DFT results

Al2IrTa (P4/mmm)
functional: DFT (r2SCAN)
EFG tensor eigenvalue V_zz for Ta: 19.0 ×10²¹ V/m²
Ta quadrupolar asymmetry parameter η_Q: 0.00
magnitude of C_Q(Ta): 1454 MHz
highest nuclear quadrupole resonance frequency of tantalum: 312 MHz
EFG tensor eigenvalue V_zz for Al: -1.24 ×10²¹ V/m²
Al quadrupolar asymmetry parameter η_Q: 0.00

C12H34Gd2N2O26P4 (P-1)
functional: r2SCAN+rVV10
energy above hull (E_hull): 134 meV/atom
cohesive energy: 4.64 eV atom⁻¹
density ρ: 2.39 g/cm³